Calculated properties

1. Hf6ZnIn intermetallic (space group #123): r2SCAN mean Bader basin volume (Hf) 19.7 Å³, mean Bader basin volume (Zn) 20.9 Å³, mean Bader basin volume (In) 25.9 Å³
2. Ba2PdAu (space group P4/mmm): r2SCAN mean Bader basin volume (Ba) 26.8 Å³, mean Bader basin volume (Pd) 33.2 Å³, mean Bader basin volume (Au) 34.2 Å³
3. MgRh14Ir (space group P4/mmm): r2SCAN mean Bader basin volume (Mg) 4.8 Å³, mean Bader basin volume (Rh) 14.4 Å³, mean Bader basin volume (Ir) 15.5 Å³
4. Gd2S2Te (space group #164): r2SCAN+rVV10 mean Bader basin volume (Gd) 17.6 Å³, mean Bader basin volume (Te) 42.5 Å³, mean Bader basin volume (S) 28.3 Å³